First-principles data

| crystal | space group | theory | remark | result |
|---|---|---|---|---|
| MnNiPdS6 | P312, No. 149 | HISS | not the ground state | magnetic moment 3.00 μB per formula unit |
| Ag(IO3)2 | P21, No. 4 | r²SCAN+rVV10 | - | net moment per formula unit 0.00 μB |
| MnAuCuAl | F-43m, No. 216 | DFT-LDA | - | total magnetic moment 3.56 μB/formula unit |
| LaPdGe | P4/nmm | r2SCAN meta-GGA | - | total spin moment per formula unit 0.00 μB |
| Pt2InSbS2 | P21 | r2SCAN meta-GGA | - | total magnetic moment 0.00 μB/formula unit |
| Mg2SnSiAs4 | I-4 | r²SCAN+rVV10 | - | total spin moment per formula unit 0.00 μB |
| Mn2CoAl2B2 | Cmmm, No. 65 | HSE06 hybrid DFT | doubtful: the run may have ended in a false, metastable or unconverged electronic or spin state; other calculations of this phase find no net moment | net moment 1.57 μB/formula unit |
| Hg2AsF6 | P321, No. 150 | r²SCAN+rVV10 | - | total spin moment per formula unit 0.00 μB |
| TiVRu2 | P4/mmm | r2SCAN meta-GGA | - | total spin moment per formula unit 0.65 μB |
| Mn3Ru3Ge2 | Amm2, No. 38 | PW91 | another spin order may be lower | magnetic moment 7.42 μB/formula unit |
| BiCrO3 | R-3c, No. 167 | HSE06 hybrid DFT | not the ground state | total spin moment 3.0 μB per formula unit |
| CaSc2Si2 | Cmmm, No. 65 | r2SCAN meta-GGA | - | magnetic moment 0.00 μB/formula unit |
| YbCrTeO6 | P-31c | r²SCAN+U | - | total magnetic moment per formula unit 0.00 μB |
| NaNi4O8 | P63/mmc, No. 194 | r²SCAN+U | the magnetic order is undecided | total spin moment per formula unit 1.00 μB |
| C2HN3 | P63/mcm | r²SCAN+rVV10 | - | total magnetic moment 0.00 μB per formula unit |
| HgZn2Br6 | C2/m, No. 12 | r²SCAN+rVV10 | - | total magnetic moment 0.00 μB per formula unit |
| TaGe2 | Cmcm, No. 63 | r²SCAN+rVV10 | - | magnetic moment 0.00 μB/formula unit |
| Ta3Be2Si | Fddd, No. 70 | r2SCAN meta-GGA | - | total magnetic moment 0.00 μB/formula unit |
| GdNi4Si | Cmmm | DFT (PBEsol) | the magnetic order is undecided | total magnetic moment 0.00 μB/formula unit |
| Ba5Fe2SbO10 | I4/mmm | r2SCAN meta-GGA | - | magnetic moment per formula unit 0.00 μB |
| MoSi2N4 | R3m | r2SCAN meta-GGA | - | total spin moment 0.00 μB per formula unit |
| NbCoRhCu | F-43m | r2SCAN meta-GGA | - | total magnetic moment per formula unit 0.00 μB |
| Na3GdBr6 | R-3, No. 148 | r²SCAN+rVV10 | the magnetic order is undecided | total magnetic moment per formula unit 7.0 μB |
| half-Heusler MnCoSb | - | DFT (PBE) | - | magnetic moment 3.00 μB/formula unit |
| Mn2AuPd | Pmmm, No. 47 | DFT (PBEsol) | - | total magnetic moment 0.00 μB per formula unit |
| Mn2FeO3F | Ima2 | r²SCAN+U+rVV10 | - | net magnetic moment 0.00 μB per formula unit |
| Ni3Cu | I4/mmm, No. 139 | HSE06 hybrid DFT | - | magnetic moment 2.33 μB/formula unit |
| RbKNpBr6 | P-31c, No. 163 | r²SCAN+U | - | net moment 3.00 μB per formula unit |
| β1-Ni3Si | - | BEEF-vdW | - | net moment per formula unit 0.00 μB |
| Ba3Fe2IrO9 | P-3m1, No. 164 | r²SCAN+U | - | magnetic moment 0.00 μB/formula unit |
| NaRhIrSb2 | P4/nmm, No. 129 | r2SCAN meta-GGA | - | net magnetic moment 0.00 μB/formula unit |
| MgBe3Te4 | Pmn21, No. 31 | r²SCAN+rVV10 | - | net magnetic moment per formula unit 0.00 μB |